Crystal; Space group; Functional; Remark; Result
Pr₂Ru₃Ge₅; Ibam; r²SCAN; 4f moments left out; total magnetic moment per formula unit 0.00 μB
MgVOF₃; C222₁; PBE+U; another spin order may be lower; net magnetic moment 2.00 μB/formula unit
MnVMoO6; P1; r²SCAN; -; magnetic moment per formula unit 0.00 μB
YAg₃PdO₄; C2/c; r²SCAN; -; total spin moment 0.00 μB/formula unit
Cs₃CuO₃; P-1; r²SCAN; -; total spin moment per formula unit 0.00 μB
Mn2AlC; P63/mmc; r²SCAN; -; magnetic moment per formula unit 0.00 μB
Ca₃Ga; Cmcm; r²SCAN; -; total magnetic moment 0.23 μB per formula unit
LaIn₃O₆; Pmc2₁; r²SCAN; -; total magnetic moment 0.00 μB per formula unit
GeV₃OS₄; P2/m; r2SCAN+rVV10; the magnetic order is undecided; magnetic moment 3.10 μB per formula unit
TbIr2Ge2; P4/nmm; r²SCAN; another spin order may be lower; total spin moment 6.12 μB/formula unit
K₂S₂O₆; P321; r²SCAN; -; net magnetisation per formula unit 0.00 μB
B1 ZrC; -; r2SCAN+rVV10; -; net magnetic moment 0.00 μB/formula unit
SrCd₅Zn₂; Immm; r²SCAN; -; total spin moment 0.00 μB/formula unit
Ba₄V₂O₉; P6₃/m; r²SCAN; -; magnetic moment 0.00 μB per formula unit
Ba₂N; R-3m; vdW-DF-cx; -; total magnetic moment per formula unit 0.00 μB
Rb₂FeSe₂; Ibam; r²SCAN; other calculations of this phase find no net moment; total magnetic moment per formula unit 4.0 μB
BaCa₃Sr₂Fe₂O₁₂; P-4; HSE06; "doubtful; another spin order may be lower"; net moment 8.0 μB/formula unit
FeMgO₂; C2/m; revPBE; not the ground state; total magnetic moment per formula unit 0.00 μB
ZnOsS₃; Pmc2₁; r²SCAN; -; magnetic moment 0.00 μB per formula unit
K3Eu(AsO4)2; P21/m; r²SCAN; -; total spin moment per formula unit 6.00 μB
MnCr2O8; P-3; HSE06+D3; the magnetic order is undecided; net magnetisation 3.00 μB per formula unit
V₆WO₁₂; R-3; PBEsol; other calculations of this phase find no net moment; total spin moment per formula unit 12.00 μB
Sc3RhCo2; I4/mmm; PBEsol; -; total magnetic moment 0.00 μB per formula unit
Li₃Mn₈O₁₆; P-4m2; r²SCAN; another spin order may be lower; net magnetic moment 26.97 μB per formula unit